Computed values

With r2SCAN, we obtain for layered perovskite NaLaTiO₄ a cell volume (Z = 2) of 185.1 Å³ and a volume per atom of 13.22 Å³.
With SevenNet-l3i5 (machine-learned potential), we obtain for tetragonal NaAu₃ZrTe₄ (P-42m, No. 111) a cell volume (9 atoms) of 284.7 Å³ and a volume per atom of 31.63 Å³.
Calculations on monoclinic Ti(SO₄)₂·2H₂O (P2₁/c, No. 14) with r2SCAN+rVV10 yield a cell volume of 351.2 Å³ and a number of formula units Z of 2.
Calculations on monoclinic CrHfNSe₂ (P2₁/m, No. 11) with r2SCAN+rVV10 yield a cell volume of 345.4 Å³ and a number of formula units Z of 4.
With r2SCAN, we obtain for monoclinic YMoO₄ (C2/c, No. 15) a cell volume (Z = 4) of 292.0 Å³.
Calculations on monoclinic Cd₂Ge₂AsP₃ (C2, No. 5) with r2SCAN yield a cell volume of 370.0 Å³ and a number of formula units Z of 2.
With r2SCAN+rVV10, we obtain for Zn2InOF5 (Cmmm) a cell volume (36 atoms) of 435.6 Å³.
With PBEsol, we obtain for orthorhombic MgZnO₂ (Cmmm, No. 65) a cell volume of 197.7 Å³, a number of atoms in the cell of 16 and a volume per atom of 12.36 Å³.
Calculations on rhombohedral Pb₆CdSTe₆ (R3m, No. 160) with r2SCAN yield a cell volume (hexagonal axes) of 1368 Å³, a number of formula units Z of 3 and a volume per atom of 32.56 Å³.
With mBEEF, we obtain for cubic Mg₂Pd₆B (Fm-3m, No. 225) a cell volume (Z = 4) of 513.5 Å³.
Calculations on Bi8Ge7MoTe20 (Cm) with r2SCAN+rVV10 yield a cell volume (72 atoms) of 2230 Å³.
Calculations on hexagonal Ni₂Ge (P6₃/mmc, No. 194) with PET-MAD-S 1.6 (machine-learned potential) yield a cell volume (Z = 2) of 68.87 Å³.
Calculations on orthorhombic Al₂TaNbO₈ (Immm, No. 71) with r2SCAN yield a cell volume of 247.6 Å³ and a number of atoms in the cell of 24.
Calculations on rhombohedral LiVS₃ (R3c, No. 161) with PET-MAD-S 1.6 (machine-learned potential) yield a cell volume (hexagonal axes, Z = 6) of 531.5 Å³.
With HSE06, we obtain for orthorhombic Si₇C (Pmm2, No. 25) a cell volume of 137.6 Å³ and a number of atoms in the cell of 8.
Calculations on hexagonal ScCu₃Al₂ (P6₃/mmc, No. 194) with r2SCAN yield a cell volume of 173.9 Å³ and a number of formula units Z of 2.
Calculations on monoclinic V₆Rh₂₈Cd₇Zn₁₈Si (Cm, No. 8) with r2SCAN yield a cell volume of 1706 Å³ and a number of atoms in the cell of 120.
With r2SCAN, we obtain for rhombohedral In₂Ga₃Al₂Sb₇ (R3m, No. 160) a cell volume (hexagonal axes) of 1294 Å³, a number of formula units Z of 3 and a volume per atom of 30.81 Å³.
With r2SCAN, we obtain for rhombohedral BaSrO₂ (R-3m, No. 166) a cell volume (hexagonal axes, 12 atoms) of 229.9 Å³.
With optB88-vdW, we obtain for monoclinic BaNCSCl (P2₁/m, No. 11) a cell volume (Z = 2) of 231.9 Å³.
Calculations on tetragonal La₂Cu₂Cd (P4/mbm, No. 127) with PBE yield a cell volume of 245.3 Å³, a number of atoms in the cell of 10 and a volume per atom of 24.53 Å³.
With r2SCAN, we obtain for monoclinic RhGeS (P2₁/c, No. 14) a cell volume of 197.8 Å³ and a number of atoms in the cell of 12.
Calculations on monoclinic Ca₈Te₃SeCl₈ (C2/m, No. 12) with SevenNet-0 (machine-learned potential) yield a cell volume of 1149 Å³ and a number of formula units Z of 2.
Calculations on orthorhombic CsAgCl₂ with r2SCAN+rVV10 yield a cell volume (16 atoms) of 463.5 Å³ and a volume per atom of 28.97 Å³.